First-principles data

compound, space group, method, spin-wave bandwidth (linear response) [meV], Weiss temperature from linear-response exchange parameters [K], magnon velocity from linear response [km/s], T_N^MFA (linear response) [K]
Bi3WO7, C2, r²SCAN linear response, 230, 160, 20.7, 227